{"compound": "tetragonal SrAu2Si2", "space_group": "I4/mmm, tetragonal", "system": "at the lattice parameters of SrCu2Si2", "method": "rSCAN", "density of electronic states g(E) within roughly 0.2 eV on either side of the Fermi level [states/eV per atom]": 0.240}
{"compound": "trigonal Ga2PSb", "space_group": "P3m1, trigonal", "method": "mBEEF", "density of electronic states g(E) within roughly 0.2 eV on either side of the Fermi level [states/eV per atom]": 0.025}
{"compound": "tetragonal RuPt2Li", "space_group": "P4/mmm, tetragonal", "method": "HISS", "density of electronic states g(E) within roughly 0.2 eV on either side of the Fermi level [states/eV per atom]": 0.550, "Fermi-surface average of v_F [10⁵ m/s]": 5.288}
{"compound": "TaCoNi", "space_group": "Cmcm", "method": "WC", "density of electronic states g(E) within roughly 0.2 eV on either side of the Fermi level [states/eV per atom]": 0.745}
{"compound": "trigonal NbHf2SiC4", "space_group": "P3m1, trigonal", "method": "HISS", "density of electronic states g(E) within roughly 0.2 eV on either side of the Fermi level [states/eV per atom]": 0.381}
{"compound": "monoclinic NbW2Mo4", "space_group": "C2/m, monoclinic", "system": "uniaxial strain ε = +1.6% along [001]", "method": "v2-sregTM", "density of electronic states g(E) within roughly 0.2 eV on either side of the Fermi level [states/eV per atom]": 0.493}
{"compound": "hexagonal MgTi5", "space_group": "P-6m2, hexagonal", "method": "GGA-PBEsol", "density of electronic states g(E) within roughly 0.2 eV on either side of the Fermi level [states/eV per atom]": 1.023, "directionally averaged bare plasma frequency [eV]": 3.030, "in-plane Drude plasma frequency [eV]": 3.558, "ħω_p,c [eV]": 1.493, "bulk resistivity × MFP, directional mean [10⁻¹⁶ Ω m²]": 15.69, "product of resistivity and electron mean free path in the ab plane [10⁻¹⁶ Ω m²]": 11.61}
{"compound": "ZrMnNi6", "space_group": "P4/mmm", "method": "PBEsol+SOC", "density of electronic states g(E) within roughly 0.2 eV on either side of the Fermi level [states/eV per atom]": 0.858, "largest atomic spin magnetic moment [Bohr magnetons]": 3.329, "maximum absolute site-resolved orbital moment m_orb [Bohr magnetons]": 0.015}